{"formula": "Sr2GaSnAs", "sg": "P21/m", "xc": "r2SCAN+rVV10", "4s-projected electron count per Ga site in the occupied bands": 1.2, "centre of gravity of the occupied Ga 4s states with respect to the Fermi energy [eV]": -6.96, "4p-projected electron count per Ga site in the occupied bands": 2.3, "5s-projected electron count per Sn site in the occupied bands": 1.5, "centre of gravity of the occupied Sn 5s states with respect to the Fermi energy [eV]": -7.10, "5p-projected electron count per Sn site in the occupied bands": 3.5}